First-principles data

| crystal | space group | functional | result | expt. |
|---|---|---|---|---|
| CsP7 | Pbcm | r2SCAN+rVV10 | E_above_hull 0.0 meV/atom; E_coh per atom 3.46 eV per atom; density 2.78 g/cm³ | - |
| Rb4ZnSi2O7 | P-1 | DFT-r2SCAN | E_above_hull 63 meV/atom; E_coh per atom 4.73 eV per atom; density 3.66 g/cm³ | - |
| HT-clinoenstatite MgSiO3 | - | DFT-r2SCAN | E_above_hull 7 meV/atom; E_coh per atom 6.04 eV per atom; density 3.10 g/cm³ | MgSiO3 (phase not stated): density = 3.192 g/cm³ (298 K) |
| CsKTeF6 | P3 | DFT-r2SCAN | E_above_hull 32 meV/atom; E_coh per atom 3.64 eV per atom; density 3.81 g/cm³; formation energy with SOC -2.622 eV per atom | - |
| Cu3TaTe2S2 | Cmm2 | DFT-r2SCAN | E_above_hull 5 meV/atom; E_coh per atom 4.28 eV per atom; density 6.09 g/cm³; formation energy with SOC -0.519 eV per atom | - |
| gillespite I (BaFeSi4O10) | - | r2SCAN+U | E_above_hull 0.0 meV/atom; density 3.35 g/cm³ | density = 3.402 g/cm³ (gillespite) |
| TlPbGeCl5 | C2/c | r2SCAN+rVV10 | E_above_hull 93 meV/atom; E_coh per atom 3.15 eV per atom; density 4.42 g/cm³; formation energy with SOC -1.081 eV per atom | - |
| Ca3MnI8 | R-3m | r2SCAN+U+rVV10 | E_above_hull 12 meV/atom; density 4.24 g/cm³; formation energy with SOC -1.568 eV per atom | - |